Simulation summary

MgCd3Te4 in I-42m, neutral Mg vacancy, Mg-rich
functional: r2SCAN+rVV10
ΔM_net: 0.0 Bohr magnetons

Sr2CoTeO6 in P21/c, neutral Co vacancy, Co-rich
functional: r2SCAN+U
ΔM_net: 5 Bohr magnetons

CdZn3S4 in P-43m, neutral Cd vacancy, Cd-rich
functional: r2SCAN
ΔM_net: 0.0 Bohr magnetons

tricobalt tetraoxide in No. 227, point defect V_{O} (q = 0), in the oxygen-rich limit
functional: r2SCAN+U
ΔM_net: 0.0 Bohr magnetons

CuFeO(PO4) in Pnma, neutral Cu vacancy, Cu-rich
functional: r2SCAN+U
ΔM_net: 1 Bohr magnetons

blossite (copper(II) pyrovanadate), point defect Vac_{O} (q = 0), 16b site (0.1, 0.09, 0.7), under O-rich conditions
functional: r2SCAN
ΔM_net: 2 Bohr magnetons

SrBiS₂F in No. 129, point defect V_{S} (q = 0), 2c site (0.25, 0.25, 0.39), under S-rich conditions
functional: r2SCAN+rVV10
ΔM_net: 0.0 Bohr magnetons

monazite-type lanthanum chromate(V), point defect V_{O} (q = 0), 4e site (0.34, 0.61, 0.01), under O-rich conditions
functional: r2SCAN+U
ΔM_net: 2 Bohr magnetons

HgZn2S3 in Fdd2, neutral Hg vacancy, Hg-rich
functional: r2SCAN
ΔM_net: 0.0 Bohr magnetons

β-arsenic(III) telluride, point defect V_{Te} (q = 0), 6c site (0, 0, 0.22), under Te-rich conditions
functional: r2SCAN+rVV10
ΔM_net: 0.0 Bohr magnetons